Simulation summary

1. In₄SOTe₄ in Imm2: r2SCAN+D3(BJ) unit cell volume 790.9 Å³, number of formula units Z 2